Q: What does r2SCAN+rVV10 give for CdCs2Br6 [P21/c, No. 14]?
A: The volume of the conventional unit cell is 672.5 Å³, the number of formula units Z is 2 and the volume per atom is 37.36 Å³.